{"compound": "BaCdAu₂Zn", "space_group": "No. 22", "method": "DFT-PBEsol", "unit cell volume [Å³]": 470.7, "number of formula units Z": 4}
{"compound": "NiAgSn₂", "space_group": "No. 11", "method": "DFT-HSE06", "unit cell volume (8 atoms) [Å³]": 153.6, "volume per atom [Å³]": 19.21}
{"compound": "TiZn₂Ge", "space_group": "No. 12", "method": "PET-MAD-S 1.6 (machine-learned potential)", "unit cell volume (8 atoms) [Å³]": 117.5, "volume per atom [Å³]": 14.69}
{"compound": "Sc₃HfZr₂Ir₆", "space_group": "No. 12", "method": "DFT-PBEsol", "unit cell volume (Z = 2) [Å³]": 402.7, "volume per atom [Å³]": 16.78}
{"compound": "CaPd₃Ge", "space_group": "No. 74", "method": "r2SCAN+rVV10", "unit cell volume (20 atoms) [Å³]": 360.6}
{"compound": "IrPtNi₂Si₅", "space_group": "No. 44", "method": "DFT-r2SCAN", "unit cell volume (18 atoms) [Å³]": 254.1}
{"compound": "In4Sn4BiSb3", "space_group": "Cm", "method": "PET-MAD-S 1.6 (machine-learned potential)", "unit cell volume [Å³]": 722.2, "number of atoms in the cell": 24}
{"compound": "Sc₆RhCu₅", "space_group": "No. 65", "method": "DFT-r2SCAN", "unit cell volume [Å³]": 405.6, "number of atoms in the cell": 24}
{"compound": "BaLaMg₂", "space_group": "No. 123", "method": "DFT-PBEsol", "unit cell volume (Z = 1) [Å³]": 135.0}
{"compound": "CsRbMg2P2", "space_group": "P4mm", "method": "vdW-DF3-opt2", "unit cell volume [Å³]": 163.9, "number of formula units Z": 1}
{"compound": "KSr₈", "space_group": "No. 139", "method": "DFT-r2SCAN", "unit cell volume [Å³]": 1050, "number of formula units Z": 2}
{"compound": "Ni₂Al", "space_group": "No. 164", "method": "DFT-r2SCAN", "unit cell volume (Z = 1) [Å³]": 34.02, "volume per atom [Å³]": 11.34}
{"compound": "Cl3F", "space_group": "Cmc21", "method": "PBEsol+D3", "unit cell volume (16 atoms) [Å³]": 339.1}
{"compound": "NaEuCu2F8", "space_group": "I422", "method": "DFT-r2SCAN", "unit cell volume (24 atoms) [Å³]": 301.7}
{"compound": "CaBeF4", "space_group": "P6222", "method": "DFT-PBE", "unit cell volume (18 atoms) [Å³]": 266.0}
{"compound": "MgVPO₆", "space_group": "No. 8", "method": "DFT-r2SCAN", "unit cell volume [Å³]": 211.6, "number of atoms in the cell": 18}
{"compound": "VZn₅Pt₃", "space_group": "No. 44", "method": "DFT-PBEsol", "unit cell volume [Å³]": 250.3, "number of formula units Z": 2}
{"compound": "KOsCl₆", "space_group": "No. 148", "method": "r2SCAN+rVV10", "unit cell volume (hexagonal axes) [Å³]": 598.3, "number of atoms in the cell": 24}
{"compound": "LiAgScAlSe4", "space_group": "Aem2", "method": "DFT-r2SCAN", "unit cell volume [Å³]": 814.3, "number of formula units Z": 4, "volume per atom [Å³]": 25.45}
{"compound": "Mo₃Ru₃Ga₂", "space_group": "No. 160", "method": "r2SCAN+SOC", "unit cell volume (hexagonal axes) [Å³]": 346.2, "number of formula units Z": 3}
{"compound": "Na₂AgCl₃", "space_group": "No. 71", "method": "PBE0", "unit cell volume (12 atoms) [Å³]": 267.7, "volume per atom [Å³]": 22.31}
{"compound": "ordered Hg₀.₄Zn₀.₆S₀.₄Se₀.₆", "space_group": "No. 44", "method": "Stillinger-Weber (force field)", "unit cell volume [Å³]": 471.1, "number of atoms in the cell": 20}
{"compound": "K₂S₅", "space_group": "No. 12", "method": "r2SCANh", "unit cell volume (Z = 2) [Å³]": 347.0}
{"compound": "spinel Co₂MnS₄", "method": "DFT-PBE", "unit cell volume (56 atoms) [Å³]": 881.4}
{"compound": "Hg2Zn5S6Se", "space_group": "R3m", "method": "Stillinger-Weber (force field)", "unit cell volume (hexagonal axes, 42 atoms) [Å³]": 906.7}
{"compound": "Ca2ZnGa7", "space_group": "P-4m2", "method": "DFT-r2SCAN", "unit cell volume [Å³]": 194.4, "number of formula units Z": 1, "volume per atom [Å³]": 19.44}
{"compound": "PdNi3Ge2Si2", "space_group": "Pm", "method": "PBE+rVV10L", "unit cell volume (Z = 1) [Å³]": 109.0}
{"compound": "Cd2Zn2S3Se", "space_group": "Amm2", "method": "mBEEF", "unit cell volume (16 atoms) [Å³]": 377.7}
{"compound": "Cu₂InGaSe₃S", "space_group": "No. 1", "method": "DFT-PBEsol", "unit cell volume [Å³]": 175.0, "number of formula units Z": 1}
{"compound": "BaAgRu2O8", "space_group": "C2/m", "method": "DFT-r2SCAN", "unit cell volume (24 atoms) [Å³]": 404.2, "volume per atom [Å³]": 16.84}
{"compound": "RuRh", "space_group": "No. 164", "method": "DFT-PBEsol", "unit cell volume [Å³]": 53.71, "number of formula units Z": 2}
{"compound": "RuIr₃", "space_group": "No. 65", "method": "DFT (LDA)", "unit cell volume [Å³]": 109.1, "number of formula units Z": 2}